Calculated properties

Formula  Theory  Remark  Band offset VBM(film) − VBM(substrate) [eV]  Band offset CBM(film) − CBM(substrate) [eV]
P-1 HfZrO4(001) [baddeleyite (001)] on R-3m Bi2Te2S(0001)  r2SCAN+rVV10 with HSE06 band edges  -  -2.75  2.38
RbNdSe2(10-11) on an AgAlSe2(110) substrate  r2SCAN+rVV10 with HSE06 band edges  4f levels left out  0.10  0.30